Computed values

- Be₂Ge₂As₃P (No. 5), vacant P site, defect formation energy minimized over growth conditions: r²SCAN with HSE06 band edges (remark: further charges may be stable) formation energy ΔEf with the Fermi level at the center of the bandgap 1.99 eV
- NZP-type SrZr₄P₆O₂₄, negative charge carriers (e⁻): HSE06 + SOC (remark: The electrons are so heavy that they may hop rather than move in bands, which the calculation assumes) Seebeck coefficient (1e+18 cm⁻³ doping, 300 K) -719 uV/K, Seebeck coefficient (1e+19 cm⁻³ doping, 300 K) -520 uV/K, Seebeck coefficient (1e+20 cm⁻³ doping, 300 K) -321 uV/K, Seebeck coefficient (1e+21 cm⁻³ doping, 300 K) -112 uV/K
- HfAl₂BaO₆ (No. 123): MACE-MPA-0 (machine-learned potential) (remark: without LO-TO splitting) highest-frequency Γ mode without LO–TO splitting 842 cm-1
- TlAgGd (No. 187): r²SCAN mean atoms-in-molecules (AIM) basin volume for Gd 19.8 Å3, mean atoms-in-molecules (AIM) basin volume for Ag 24.1 Å3, mean atoms-in-molecules (AIM) basin volume for Tl 28.5 Å3
- Np₃LiNa₃Se₈ (No. 166): r²SCAN+rVV10 formation enthalpy -1.50 eV/atom
- Al4SbAs3 (P-43m), electrons: r²SCAN + SOC Seebeck coefficient (1e+18 cm⁻³ doping, 600 K) -392 uV/K, Seebeck coefficient (1e+19 cm⁻³ doping, 600 K) -204 uV/K, Seebeck coefficient (1e+20 cm⁻³ doping, 600 K) -72 uV/K
- Cu₂TmTbO₂Se₂ (No. 99): r²SCAN electron eff. mass (ab plane) 0.23 m_0, electron mass parallel to the c-axis 0.39 m_0
- vanadium dioxide (No. 60): r²SCAN formation enthalpy -2.63 eV/atom [observed: VO2 (distorted TiO2 type, P21/c): formation enthalpy -718 kJ/mol, or -2.48 eV/atom]
- a-Si₀.₇Y₀.₃O₁.₈₅ in contact with 4H-SiC: r²SCAN (remark: a learned potential made the glass) volumetric mass density of the gate dielectric 3.134 g/cc, high-frequency dielectric constant of the insulator 2.604
- ZnIr₂Ni (No. 12): r²SCAN minimum nickel–iridium bond distance d_min 2.59 Å, minimum iridium–zinc bond distance d_min 2.62 Å
- Pb₅Sn₃Ir₄ (No. 215): PET-MAD-S 1.6 (machine-learned potential) Hill-averaged shear modulus GH 29.40 GPa, VRH Young's modulus 79.61 GPa, largest normal-mode wavenumber at the simulation cell's Brillouin-zone center 150.0 cm-1, ΔH_mix relative to IrSn₂ (Fm3̄m) and IrPb₂ (Fm3̄m) 25.31 meV per atom, ν (Hill average) 0.354, longitudinal wave velocity of the polycrystalline aggregate 3.190 km/s
- inverse spinel Zn2SnO4 (Imma), F on O's site, site 8h at 0 0.02 0.23, in the growth that favours it most: r²SCAN with HSE06 band edges formation energy ΔEf with the Fermi level at the center of the bandgap -0.81 eV